Simulation summary

With r2SCAN, we obtain for PtPdMnSc in Pmmm a largest spin moment within a sphere of 4.06 μB.
With r2SCAN, we obtain for CuGeBiSe in R3m a formation energy of -0.05 eV/atom.